Computed values

[r2SCAN] FeNi₁₅Zn₄ (P1̄, No. 2): cell volume = 444.0 Å³, number of formula units Z = 2, volume per atom = 11.10 Å³
[PET-MAD-S 1.6 (machine-learned potential)] In5P2AsSb2 (I-4m2): cell volume = 594.3 Å³, number of formula units Z = 2